Calculated properties

At the RPBE level, the Ni4 Pt5(301) surface (space group I4/mmm) shows a ΔE$_{ads}$(CO) at the RPBE level of -1.59 eV.